First-principles data

Ga$_{5}$TiO$_{4}$ in No. 2 / DFT-r2SCAN / unit cell volume: 1209 Å³ / number of formula units Z: 8
silica in No. 70 / DFT-PBE / unit cell volume (48 atoms): 678.4 Å³
CsHgBr3 in Pm-3m / PW91 / unit cell volume: 183.9 Å³ / number of atoms in the cell: 5 / volume per atom: 36.79 Å³
Sc$_{4}$TiO$_{4}$Se$_{4}$ in No. 12 / MACE-MPA-0 (machine-learned potential) / unit cell volume (Z = 2): 437.7 Å³ / volume per atom: 16.84 Å³